[DFT-r2SCAN] Nb2InB in R-3m, rhombohedral: ΔE_f = -0.42 eV atom⁻¹
[r2SCAN with hybrid band edges] amorphous ZrO2 on Si(001) (remark: a learned potential made the glass; this method failed its lab check): valence band discontinuity (barrier for holes from Si into ZrO2) = 3.29 eV, internal photoemission threshold = 2.24 eV [expt.: the interface of Si with ZrO2: valence band offset = 3 eV (in size)]
[DFT-PBEsol] Rh8Cu (110) in I4/mmm, tetragonal, film thickness 5.6 Å: DOS near E_F (about ±0.2 eV) = 1.445 states/eV per atom
[DFT-r2SCAN] La2Au3InGa4 in P-4m2: free-carrier plasma energy without interband screening = 4.75 eV, minimum Drude plasma frequency over polarization directions = 3.42 eV, energy of the lowest-lying plasmon = 12.92 eV, solar-weighted absorptance of an optically thick sample = 41 %, daylight transmittance of a 10 nm film = 25 %, energy width ΔE of the hyperbolic window = 0.00 eV
[DFT-r2SCAN] Zr2Fe3Ru in P63/mmc: shear modulus μ = 70.3 GPa, modulus of elasticity in tension = 183 GPa, negative ratio of transverse to axial strain = 0.30, D_calc = 8.12 g/cm³, incompressibility K = 154 GPa, universal elastic anisotropy (A_U) = 0.09
[DFT-r2SCAN] Sc2Zn3Al3 in Pmmm: Sc 3d PDOS at E_F (states/eV/Sc atom) = 0.88, Zn 3d PDOS at E_F (states/eV/Zn atom) = 0.015, Al 3p PDOS at E_F (states/eV/Al atom) = 0.30
[r2SCAN+SOC] Fr2Mn3S4 in Ibam, orthorhombic: magnetic anisotropy energy density = 0.22 MJ/m³, magneto-crystalline anisotropy energy E_MCA = 0.11 meV per magnetic atom
[DFT-PBEsol] TaCuGa2 in P4/mmm, tetragonal, Hf atom occupying a Ta lattice site (Hf_Ta), 1/8 substitution: DOS near E_F (about ±0.4 eV) = 0.237 states/eV per atom
[AM05] LaYCo in Immm, orthorhombic (remark: doubtful: the average over energy may be far from the value at the Fermi level itself, and can even change the other way): DOS near E_F (about ±0.2 eV) = 0.947 states/eV per atom
[DFT-r2SCAN] SrAl2Ge2O8 in P-3: Pugh's ratio B/G = 2.44, longitudinal wave speed c_L = 6.24 km s⁻¹, transverse sound velocity = 3.21 km s⁻¹, average sound velocity = 3.59 km s⁻¹, Debye temperature = 438 K, minimum phonon thermal conductivity = 1.2 W/m-K
[r2SCAN+rVV10] BaTiSi3O9 (0001) (P-6c2) on a BaPdS2 (010) (Cmcm) substrate: ideal work of separation (W_sep) = 1.05 J m-2, shortest distance across the interface = 2.19 angstrom, interface dipole Δ = 1.78 eV
[DFT-PBEsol] KHg4Bi3 in P4/mmm, tetragonal, (001) biaxial strain, ε = -3%: volume per atom = 31.4 Å3/atom